crystal	symmetry	theory	result
ordered ZrAs0.5P0.5	#160	DFT-r2SCAN	convex hull distance ΔE_hull 48 meV per atom; energy of cohesion 5.86 eV/atom; DOS at the Fermi level 0.17 per eV per atom; band-structure Sommerfeld coefficient γ_band 0.78 mJ/(mol K²); theoretical density 6.15 g/cc
Ru-Rh compound Ru2Rh	#12	DFT-r2SCAN	convex hull distance ΔE_hull 14 meV per atom; energy of cohesion 6.01 eV/atom; DOS at the Fermi level 0.93 per eV per atom; band-structure Sommerfeld coefficient γ_band 6.54 mJ/(mol K²); theoretical density 12.45 g/cc
Mn-Ni-Rh compound Mn2Ni3Rh3	#47	DFT-r2SCAN	convex hull distance ΔE_hull 37 meV per atom; energy of cohesion 4.77 eV/atom; DOS at the Fermi level 0.85 per eV per atom; band-structure Sommerfeld coefficient γ_band 16.08 mJ/(mol K²); theoretical density 9.82 g/cc
Br2Cl4IrRb2	#139	r2SCAN+rVV10	convex hull distance ΔE_hull 3 meV per atom; energy of cohesion 3.32 eV/atom; DOS at the Fermi level 0.57 per eV per atom; band-structure Sommerfeld coefficient γ_band 12.15 mJ/(mol K²); theoretical density 4.48 g/cc; SOC-corrected formation energy -1.402 eV/atom
lanthanum titanium nitride (La3TiN4)	#31	DFT-r2SCAN	convex hull distance ΔE_hull 93 meV per atom; energy of cohesion 5.99 eV/atom; DOS at the Fermi level 0.20 per eV per atom; band-structure Sommerfeld coefficient γ_band 3.84 mJ/(mol K²); theoretical density 5.78 g/cc
Eu-Tl compound EuTl2	#194	DFT-r2SCAN	convex hull distance ΔE_hull 0.0 meV per atom; energy of cohesion 2.55 eV/atom; DOS at the Fermi level 0.20 per eV per atom; band-structure Sommerfeld coefficient γ_band 1.41 mJ/(mol K²); theoretical density 10.31 g/cc; SOC-corrected formation energy -0.489 eV/atom
copper gold germanide (CuAu5Ge)	#15	DFT-r2SCAN	convex hull distance ΔE_hull 89 meV per atom; energy of cohesion 3.49 eV/atom; DOS at the Fermi level 0.30 per eV per atom; band-structure Sommerfeld coefficient γ_band 5.04 mJ/(mol K²); theoretical density 15.23 g/cc; SOC-corrected formation energy 0.069 eV/atom
calcium iridium zinc arsenide (Ca2Ir4ZnAs3)	#115	DFT-r2SCAN	convex hull distance ΔE_hull 33 meV per atom; energy of cohesion 4.93 eV/atom; DOS at the Fermi level 0.46 per eV per atom; band-structure Sommerfeld coefficient γ_band 10.9 mJ/(mol K²); theoretical density 10.69 g/cc; SOC-corrected formation energy -0.636 eV/atom
lanthanum indium germanide (La2InGe)	#38	DFT-r2SCAN	convex hull distance ΔE_hull 48 meV per atom; energy of cohesion 4.34 eV/atom; DOS at the Fermi level 0.48 per eV per atom; band-structure Sommerfeld coefficient γ_band 4.48 mJ/(mol K²); theoretical density 6.44 g/cc
Sr-Mg-Pt compound SrMg4Pt2	#136	DFT-r2SCAN	convex hull distance ΔE_hull 9 meV per atom; energy of cohesion 3.54 eV/atom; DOS at the Fermi level 0.40 per eV per atom; band-structure Sommerfeld coefficient γ_band 6.65 mJ/(mol K²); theoretical density 6.39 g/cc; SOC-corrected formation energy -0.662 eV/atom
cobalt palladium selenide (Co2PdSe6)	#12	r2SCAN+rVV10	convex hull distance ΔE_hull 72 meV per atom; energy of cohesion 3.68 eV/atom; DOS at the Fermi level 0.33 per eV per atom; band-structure Sommerfeld coefficient γ_band 7.02 mJ/(mol K²); theoretical density 6.54 g/cc
ordered La3GeSe0.5S1.5	#12	r2SCAN+rVV10	convex hull distance ΔE_hull 24 meV per atom; energy of cohesion 5.76 eV/atom; DOS at the Fermi level 0.34 per eV per atom; band-structure Sommerfeld coefficient γ_band 4.86 mJ/(mol K²); theoretical density 5.77 g/cc
YAg5Ga7	Imm2	DFT-r2SCAN	convex hull distance ΔE_hull 70 meV per atom; energy of cohesion 3.07 eV/atom; DOS at the Fermi level 0.26 per eV per atom; band-structure Sommerfeld coefficient γ_band 8.1 mJ/(mol K²); theoretical density 7.95 g/cc
HfZr5Ru4	P4/mmm	DFT-r2SCAN	convex hull distance ΔE_hull 46 meV per atom; energy of cohesion 6.56 eV/atom; DOS at the Fermi level 0.44 per eV per atom; band-structure Sommerfeld coefficient γ_band 10.4 mJ/(mol K²); theoretical density 9.41 g/cc; SOC-corrected formation energy -0.560 eV/atom
Y6GeAs2Se3	C2/m	DFT-r2SCAN	convex hull distance ΔE_hull 6 meV per atom; energy of cohesion 5.37 eV/atom; DOS at the Fermi level 0.28 per eV per atom; band-structure Sommerfeld coefficient γ_band 7.9 mJ/(mol K²); theoretical density 5.59 g/cc
Ca-Rh-Sn compound Ca3RhSn	#69	DFT-r2SCAN	convex hull distance ΔE_hull 97 meV per atom; energy of cohesion 3.51 eV/atom; DOS at the Fermi level 0.33 per eV per atom; band-structure Sommerfeld coefficient γ_band 3.90 mJ/(mol K²); theoretical density 4.29 g/cc; SOC-corrected formation energy -0.521 eV/atom